Within N12, hexagonal ordered Ba0.5Ca0.5S (space group P63/mmc, hexagonal) is found to have a mean atomic volume of 26 Å^3/atom.